First-principles data

DFT-r2SCAN gives TiIrCoGe (space group I-4m2) (-1% uniaxial strain along [001]) a lowest zone-centre optic mode frequency (negative when imaginary) of 117.7 1/cm.